rutile RhO<sub>2</sub> / RPBE / volume of the unit cell 65.25 Å³ / number of atoms in the cell 6
Cs2CaHgF6 [R3] / r²SCAN / volume of the conventional unit cell (hexagonal axes) 636.9 Å³ / number of atoms in the cell 30 / volume per atom 21.23 Å³
MnTe [F-43m] / HSE06+D3 / unit cell volume (8 atoms) 244.0 Å³
C3 Nb2 Y1 [C2/m] / r²SCAN / unit cell volume 300.2 Å³ / number of atoms in the cell 24 / volume per atom 12.51 Å³
C4 Ta3 Ti1 [Pmmm] / WC / conventional cell volume (Z = 1) 86.29 Å³
Ti3Pt3GeSi2 [Imm2] / r²SCAN / unit cell volume 307.1 Å³ / number of formula units Z 2
La1 P1 Sb1 Y1 [R3m] / HISS / cell volume (hexagonal axes) 342.4 Å³ / number of formula units Z 3
Ba3 Ge1 O1 [Imma] / r²SCAN / unit cell volume 620.1 Å³ / number of atoms in the cell 20
Al9 Co2 Sr1 [P6/mmm] / PET-OMat-S (machine-learned potential) / volume of the unit cell 212.2 Å³ / number of atoms in the cell 12
cubic Laves phase LaNi<sub>2</sub> / AM05 / cell volume (Z = 8) 377.8 Å³
TaMo3 [Cmmm] / LAK / cell volume (Z = 2) 135.3 Å³
1T-ZrSe<sub>2</sub> / r²SCAN / unit cell volume 80.64 Å³ / number of formula units Z 1 / volume per atom 26.88 Å³